DFT results

Q: What does vdW-DF-cx give for Al2SeS (P3m1)?
A: The conventional cell volume is 102.4 Å³ and the number of formula units Z is 1.

Task: estimate the MACE-MPA-0 (machine-learned potential) result for tetragonal CaIrSn (P4/nmm).
Answer: conventional cell volume (Z = 2) 141.9 Å³ and volume per atom 23.65 Å³

Task: estimate the DFT (PBEsol) result for PdSiGe (Pmn21).
Answer: conventional cell volume (Z = 2) 98.40 Å³ and volume per atom 16.40 Å³

Task: estimate the hybrid DFT (HSE06) result for rhombohedral In12Se3S (R-3m).
Answer: conventional cell volume (hexagonal axes) 1282 Å³ and number of formula units Z 3

Q: What does DFT (PBE) give for tetragonal ZnLaYO4 (I4mm)?
A: The conventional cell volume (14 atoms) is 188.2 Å³ and the volume per atom is 13.44 Å³.

Task: estimate the r²SCAN+rVV10 result for SrAgSCl (R-3m).
Answer: conventional cell volume (hexagonal axes) 596.2 Å³ and number of formula units Z 6

Task: estimate the hybrid DFT (HSE06) result for rhombohedral ordered Mg0.5Hg0.5S (R-3m).
Answer: conventional cell volume (hexagonal axes, 12 atoms) 292.3 Å³

Q: What does HSE12s+SOC give for monoclinic Ti3TaGe2 (P2/m)?
A: The conventional cell volume (Z = 1) is 95.60 Å³.